Computed values

Crystal & Symmetry & Theory & Bulk elastic modulus [GPa] \\
\hline
IrBiS & P2$_1$3 & r2SCAN meta-GGA & 137 \\